First-principles data

LiMnAs in P4/nmm
functional: rSCAN
net magnetic moment per f.u.: 0.00 Bohr magnetons